Simulation summary

formula; space group; functional; result
CoCu3; Pm-3m, no. 221; PET-OMat-S (machine-learned potential); unit cell volume (4 atoms) 46.53 Å³
AlO6RbSi2; Cc, no. 9; r²SCAN; "unit cell volume (40 atoms) 583.6 Å³; volume per atom 14.59 Å³"